Formula & Symmetry & Case & Functional & Remark & Result \\
\hline
zero-dimensional perovskite tetracesium lead hexabromide (Cs4PbBr6) & - & - & r2SCAN+rVV10 & - & vibrational entropy at 50 K 162 J/(mol K); vibrational entropy at 100 K 321 J/(mol K); vibrational entropy at 200 K 502 J/(mol K); vibrational entropy at 298 K 609 J/(mol K); vibrational entropy at 600 K 801 J/(mol K); vibrational entropy at 1000 K 940 J/(mol K) \\
TaRh₅Zn₄ & P4/mmm & - & r2SCAN & - & formation energy relative to the convex hull 94 meV atom⁻¹; atomization energy per atom 4.61 eV atom⁻¹; DOS at the Fermi level 0.39 per eV per atom; bare Sommerfeld coefficient 9.1 mJ/(mol K²); mass density 11.41 g/cm³; E_form (SOC) -0.509 eV atom⁻¹ \\
ScTiCo₂ & Cmmm & - & PBEsol+DMFT & - & electronic specific-heat coefficient γ 15.644 mJ/(mol K²) \\
amorphous S-As-Ga (29 at.% As and 18 at.% Ga, balance S) & - & - & r2SCAN+rVV10 & a learned potential made the glass & vibrational entropy at 300 K 3.93 k_B per atom; zero-point energy per atom 37.8 meV atom⁻¹ \\
Sr2YRh9 & R-3m & - & r2SCAN & - & formation energy relative to the convex hull 41 meV atom⁻¹; atomization energy per atom 5.02 eV atom⁻¹; DOS at the Fermi level 0.83 per eV per atom; bare Sommerfeld coefficient 23.4 mJ/(mol K²); mass density 9.22 g/cm³ \\
Ag₃GaAl₂ & P2₁/m & - & r2SCAN & - & formation energy relative to the convex hull 62 meV atom⁻¹; atomization energy per atom 3.09 eV atom⁻¹; DOS at the Fermi level 0.25 per eV per atom; bare Sommerfeld coefficient 3.54 mJ/(mol K²); mass density 7.45 g/cm³ \\
MgZn3S4 & P-43m & - & r2SCAN & - & vibrational entropy at 50 K 21.6 J/(mol K); vibrational entropy at 100 K 68.8 J/(mol K); vibrational entropy at 200 K 159.2 J/(mol K); vibrational entropy at 298 K 226.4 J/(mol K); vibrational entropy at 600 K 357.6 J/(mol K); vibrational entropy at 1000 K 457.6 J/(mol K) \\
ordered Hf₀.₇₅Ti₀.₂₅Fe₂ & R3m & ε_biax = +0.75% in the (101̄0) plane & PBEsol+DMFT & - & electronic specific-heat coefficient γ 27.531 mJ/(mol K²) \\